Calculated properties

Calculations on Rb2HgZnF6 in Fm-3m with DD-RSH-CAM yield a theoretical electronic band gap of 6.87 eV. With hybrid DFT (HSE06), we obtain for CsLiIn2Br8 in R32 a theoretical electronic band gap of 3.95 eV.